- Ru6CuRhAl16 (space group C2/m, #12), +1% (001) biaxial strain: r²SCAN density of states N(E) averaged over approximately EF ± 0.4 eV 0.229 states/eV per atom, E_strain 2.229 meV per atom, average in-plane stress (σxx + σyy)/2 (tensile > 0) 2.652 GPa
- Zr4MoIn3 (space group P4/mmm), neutral Mo interstitial, 32-atom cell: OFR2 density of states N(E) averaged over approximately EF ± 0.4 eV 0.606 states/eV per atom
- Pd5Au2Cu (space group Pbam, #55), Ni atom occupying a Pd lattice site (NiPd) (site 3 of 3), 1 out of 20: HSE06 density of states N(E) averaged over approximately EF ± 0.4 eV 0.476 states/eV per atom, largest single-site spin moment (m_max) 1.039 μB
- A15 Ta3Au (space group Pm-3n), V substituting for Au, 1 in 8: rMS-RPBEl density of states N(E) averaged over approximately EF ± 0.4 eV 1.002 states/eV per atom
- Zr5ZnPb3 (space group P6_3/mcm, #193): r²SCAN density of states N(E) averaged over approximately EF ± 0.4 eV 0.660 states/eV per atom
- Au2Cu4Sn3Bi3 (space group P3m1), neutral B interstitial, 36-atom cell: HSE12s density of states N(E) averaged over approximately EF ± 0.4 eV 0.322 states/eV per atom
- YbPdBi (space group F-43m), neutral Yb-on-Bi antisite, 24-atom cell: HSE06 density of states N(E) averaged over approximately EF ± 0.4 eV 0.819 states/eV per atom
- Mn4BC (space group Pbcm), 2 + 2 superlattice: r²SCAN density of states N(E) averaged over approximately EF ± 0.4 eV 1.087 states/eV per atom
- CrHfCN (space group Pmma, #51), 2/2 superlattice: HSE06 density of states N(E) averaged over approximately EF ± 0.4 eV 0.141 states/eV per atom, spin polarisation of the electronic states near the Fermi level 25.37 %, largest single-site spin moment (m_max) 2.511 μB
- Cd5MnPt6 (space group Immm, #71): r²SCAN density of states N(E) averaged over approximately EF ± 0.4 eV 0.255 states/eV per atom, spin polarisation of the electronic states near the Fermi level -2.88 %, modulus of rigidity (Hill average) 55.78 GPa, VRH Young's modulus 149.9 GPa, largest single-site spin moment (m_max) 4.283 μB, ν (Hill average) 0.344
- Ag12InSn3 (space group P4/mmm), neutral Sn vacancy (site 2 of 2), 32-atom cell: LDA (remark: doubtful) density of states N(E) averaged over approximately EF ± 0.4 eV 0.322 states/eV per atom
- B2 MgAg (space group Pm-3m, #221): GGA-PBEsol density of states N(E) averaged over approximately EF ± 0.4 eV 0.292 states/eV per atom, highest zone-center phonon frequency of the computed cell 255.8 cm^-1
- Fe2Mn5CoAl4 (space group I4mm, #107): r²SCAN density of states N(E) averaged over approximately EF ± 0.4 eV 0.535 states/eV per atom, spin polarisation of the electronic states near the Fermi level -30.24 %, highest zone-center phonon frequency of the computed cell 360.4 cm^-1, largest single-site spin moment (m_max) 3.483 μB, mixing enthalpy with respect to P4/mmm FeCo3Al2 and P4/mmm FeMn3Al2 24.89 meV per atom
- Y4AsTe3 (space group Cmmm, #65), neutral N interstitial (N_i), 32-atom supercell: r2SCAN-L density of states N(E) averaged over approximately EF ± 0.4 eV 0.399 states/eV per atom
- AlB2-type TaB2 (space group P6/mmm, #191), Te atom occupying a B lattice site (TeB), 1 out of 16: SG4 density of states N(E) averaged over approximately EF ± 0.4 eV 0.362 states/eV per atom
- TaNb3Mo (space group P-1), Bi substituting for Ta, 1 in 6: GGA-PBEsol density of states N(E) averaged over approximately EF ± 0.4 eV 0.982 states/eV per atom